crystal & space group & functional & unit-cell volume [Å³] & number of atoms in the cell \\
\hline
YPb2 & No. 63 & BEEF-vdW & 354.6 & 12 \\